1. Li4BeH6 [Cc, no. 9]: r2SCAN shifted to the HSE06 gap direct absorption onset at α = 1 μm⁻¹ 5.96 eV, calculated E_onset − Eg 0.29 eV, direct absorption onset at α = 10 μm⁻¹ 6.13 eV, direct absorption coefficient at 589 nm 0.00 per μm, ideal solar cell efficiency for a 0.5 μm thick absorber with direct absorption only 0.0 %
2. YBiCl6 [C2, no. 5]: r2SCAN+rVV10 shifted to the HSE06 gap direct absorption onset at α = 1 μm⁻¹ 5.09 eV, calculated E_onset − Eg 0.03 eV, direct absorption onset at α = 10 μm⁻¹ 5.13 eV, direct absorption coefficient at 589 nm 0.00 per μm, ideal solar cell efficiency for a 0.5 μm thick absorber with direct absorption only 0.0 %
3. Cs2Ca2P6O18·2H2O [P21/c, no. 14]: r2SCAN shifted to the HSE06 gap direct absorption onset at α = 1 μm⁻¹ 8.13 eV, calculated E_onset − Eg 0.90 eV, direct absorption onset at α = 10 μm⁻¹ 9.10 eV, direct absorption coefficient at 589 nm 0.00 per μm, ideal solar cell efficiency for a 0.5 μm thick absorber with direct absorption only 0.0 %
4. C6H14Cl6N2Pt [R-3m]: r2SCAN+rVV10 shifted to the HSE06 gap direct absorption onset at α = 1 μm⁻¹ 3.82 eV, calculated E_onset − Eg 0.49 eV, direct absorption onset at α = 10 μm⁻¹ 4.03 eV, direct absorption coefficient at 589 nm 0.00 per μm, ideal solar cell efficiency for a 0.5 μm thick absorber with direct absorption only 0.7 %
5. NaBi2SbO6 [R3, no. 146]: r2SCAN shifted to the HSE06 gap with spin–orbit coupling direct absorption onset at α = 1 μm⁻¹ 3.79 eV, calculated E_onset − Eg 0.04 eV, direct absorption onset at α = 10 μm⁻¹ 3.83 eV, direct absorption coefficient at 589 nm 0.00 per μm, ideal solar cell efficiency for a 0.5 μm thick absorber with direct absorption only 0.3 %
6. BiBO3 [R-3c]: r2SCAN shifted to the HSE06 gap with spin–orbit coupling direct absorption onset at α = 1 μm⁻¹ 3.06 eV, calculated E_onset − Eg 0.05 eV, direct absorption onset at α = 10 μm⁻¹ 3.85 eV, direct absorption coefficient at 589 nm 0.00 per μm, ideal solar cell efficiency for a 0.5 μm thick absorber with direct absorption only 3.8 %
7. C6H10BF4N3O2 [P21, no. 4]: r2SCAN+rVV10 shifted to the HSE06 gap direct absorption onset at α = 1 μm⁻¹ 5.97 eV, calculated E_onset − Eg 0.00 eV, direct absorption onset at α = 10 μm⁻¹ 6.04 eV, direct absorption coefficient at 589 nm 0.00 per μm, ideal solar cell efficiency for a 0.5 μm thick absorber with direct absorption only 0.0 %
8. CsNaBe2F6 [C2/c, no. 15]: r2SCAN shifted to the HSE06 gap direct absorption onset at α = 1 μm⁻¹ 9.34 eV, calculated E_onset − Eg 0.26 eV, direct absorption onset at α = 10 μm⁻¹ 10.42 eV, direct absorption coefficient at 589 nm 0.00 per μm, ideal solar cell efficiency for a 0.5 μm thick absorber with direct absorption only 0.0 %